[DFT-r2SCAN] Mg8Ni2Pd intermetallic [C2/m, monoclinic]: average partial charge on magnesium by Bader partitioning = 1.41 e, average partial charge on nickel by Bader partitioning = -3.78 e, average partial charge on palladium by Bader partitioning = -3.74 e
[EAM (force field)] TaNi7 [Fm-3m]: modulus of rigidity (Hill average) = 89.55 GPa, VRH Young's modulus = 233.4 GPa, elastic stiffness coefficient c11 = 272.3 GPa, elastic stiffness coefficient c12 = 160.0 GPa, elastic stiffness coefficient c44 = 122.5 GPa, Poisson's ratio νH in the Hill approximation = 0.303
[r2SCAN+U] Ba2TiTaO6 [Immm]: AFM–PM transition temperature TN = 40 K, magnetic ordering temperature in the mean-field approximation = 55 K, TCW = -79 K, energy span of the magnon dispersion = 35 meV, largest spin-wave velocity = 16 km/s, minimum spin-wave velocity = 13 km/s
[TPSS] Ta2WRu intermetallic [F-43m, cubic]: cell volume per atom = 16.1 Å3/atom